First-principles data

Si<sub>40</sub>N<sub>50</sub>H<sub>10</sub> glass (density 2.869 g/cm³) | r2SCAN+rVV10 (remark: a learned potential made the glass) | lattice vibrational entropy at 300 K 1.149 k_B per atom | zero-point energy 124 meV/atom
Si<sub>62</sub>B<sub>18</sub>C<sub>5</sub>H<sub>15</sub> glass (density 2.402 g/cm³) | r2SCAN+rVV10 (remark: a learned potential made the glass) | lattice vibrational entropy at 300 K 1.86 k_B per atom | zero-point energy 101 meV/atom
67.6In<sub>2</sub>O<sub>3</sub>-12Al<sub>2</sub>O<sub>3</sub>-14.8SnO<sub>2</sub>-5.6Ga<sub>2</sub>O<sub>3</sub> glass (mol%) | r2SCAN+rVV10 (remark: a learned potential made the glass) | lattice vibrational entropy at 300 K 2.53 k_B per atom | zero-point energy 65.2 meV/atom
amorphous Si62B38 oxynitride with 62% N | r2SCAN+rVV10 (remark: a learned potential made the glass) | lattice vibrational entropy at 300 K 1.27 k_B per atom | zero-point energy 119 meV/atom
Si<sub>0.67</sub>B<sub>0.19</sub>Al<sub>0.08</sub>Ca<sub>0.06</sub>O<sub>0.637</sub>N<sub>0.779</sub> glass | r2SCAN+rVV10 (remark: a learned potential made the glass) | lattice vibrational entropy at 300 K 1.40 k_B per atom | zero-point energy 111 meV/atom
Ge<sub>35</sub>S<sub>50</sub>Te<sub>15</sub> glass | r2SCAN+rVV10 (remark: a learned potential made the glass) | lattice vibrational entropy at 300 K 4.13 k_B per atom | zero-point energy 36.9 meV/atom
amorphous Al52B35P13 oxide | r2SCAN+rVV10 (remark: a learned potential made the glass) | lattice vibrational entropy at 300 K 1.60 k_B per atom | zero-point energy 108 meV/atom
Hf<sub>0.83</sub>Al<sub>0.17</sub>O<sub>1.775</sub>N<sub>0.093</sub> glass | r2SCAN+rVV10 (remark: a learned potential made the glass) | lattice vibrational entropy at 300 K 2.32 k_B per atom | zero-point energy 71.0 meV/atom
65TeO<sub>2</sub>–15Li<sub>2</sub>O–20ZnO glass (mol%) | r2SCAN+rVV10 (remark: a learned potential made the glass) | lattice vibrational entropy at 300 K 2.83 k_B per atom | zero-point energy 62.5 meV/atom
Hf<sub>0.6</sub>Sc<sub>0.3</sub>Al<sub>0.1</sub>O<sub>1.075</sub>N<sub>0.483</sub> glass | r2SCAN+rVV10 (remark: a learned potential made the glass) | lattice vibrational entropy at 300 K 2.32 k_B per atom | zero-point energy 70.0 meV/atom
amorphous As21Ge21S58 | r2SCAN+rVV10 (remark: a learned potential made the glass) | lattice vibrational entropy at 300 K 3.85 k_B per atom | zero-point energy 40.0 meV/atom
amorphous In94Zn6 oxide | r2SCAN+rVV10 (remark: a learned potential made the glass) | lattice vibrational entropy at 300 K 2.73 k_B per atom | zero-point energy 59.3 meV/atom
Si<sub>12</sub>C<sub>55</sub>H<sub>33</sub> glass (density 2.372 g/cm³) | r2SCAN+rVV10 (remark: a learned potential made the glass; the glass is under strong stress) | lattice vibrational entropy at 300 K 0.746 k_B per atom | zero-point energy 200 meV/atom
Si<sub>0.54</sub>Mg<sub>0.46</sub>O<sub>0.802</sub>N<sub>0.492</sub> glass | r2SCAN+rVV10 (remark: a learned potential made the glass) | lattice vibrational entropy at 300 K 1.64 k_B per atom | zero-point energy 94.3 meV/atom
45BaO-55TeO<sub>2</sub> glass (mol%) | r2SCAN+rVV10 (remark: a learned potential made the glass) | lattice vibrational entropy at 300 K 3.51 k_B per atom | zero-point energy 53.1 meV/atom
amorphous Zr45Ti27Ta21Lu7 oxide | r2SCAN+rVV10 (remark: a learned potential made the glass) | lattice vibrational entropy at 300 K 2.26 k_B per atom | zero-point energy 70.5 meV/atom
C<sub>56</sub>H<sub>44</sub> glass (density 2.308 g/cm³) | r2SCAN+rVV10 (remark: a learned potential made the glass; the glass is under strong stress) | lattice vibrational entropy at 300 K 0.433 k_B per atom | zero-point energy 244 meV/atom
77SnO<sub>2</sub>-23ZnO glass (mol%) | r2SCAN+rVV10 (remark: a learned potential made the glass) | lattice vibrational entropy at 300 K 2.45 k_B per atom | zero-point energy 66.8 meV/atom
46.6CaO-22.7B<sub>2</sub>O<sub>3</sub>-30.7SiO<sub>2</sub> glass (mol%) | r2SCAN+rVV10 (remark: a learned potential made the glass) | lattice vibrational entropy at 300 K 1.94 k_B per atom | zero-point energy 98.7 meV/atom
Ge<sub>25</sub>Sb<sub>5</sub>Te<sub>53</sub>S<sub>17</sub> glass | r2SCAN+rVV10 (remark: a learned potential made the glass) | lattice vibrational entropy at 300 K 5.26 k_B per atom | zero-point energy 24.9 meV/atom
Si<sub>0.58</sub>Al<sub>0.15</sub>B<sub>0.14</sub>Sr<sub>0.13</sub>O<sub>0.69</sub>N<sub>0.69</sub> glass | r2SCAN+rVV10 (remark: a learned potential made the glass) | lattice vibrational entropy at 300 K 1.61 k_B per atom | zero-point energy 103 meV/atom
Si<sub>0.91</sub>Al<sub>0.09</sub>O<sub>0.387</sub>N<sub>1.046</sub> glass | r2SCAN+rVV10 (remark: a learned potential made the glass) | lattice vibrational entropy at 300 K 1.29 k_B per atom | zero-point energy 109 meV/atom
Ge<sub>41</sub>Se<sub>59</sub> glass | r2SCAN+rVV10 (remark: a learned potential made the glass) | lattice vibrational entropy at 300 K 4.83 k_B per atom | zero-point energy 27.1 meV/atom
Mg<sub>0.35</sub>Si<sub>0.3</sub>B<sub>0.27</sub>Al<sub>0.08</sub>O<sub>1.073</sub>N<sub>0.268</sub> glass | r2SCAN+rVV10 (remark: a learned potential made the glass) | lattice vibrational entropy at 300 K 1.64 k_B per atom | zero-point energy 102 meV/atom